Calculated properties

Sr2Si in Pnma / SCAN / calculated smallest direct gap: 0.575 eV